{"compound": "CuCNS", "space_group": "P63mc", "method": "HSE06 hybrid DFT", "average electron effective mass [m₀]": 0.79}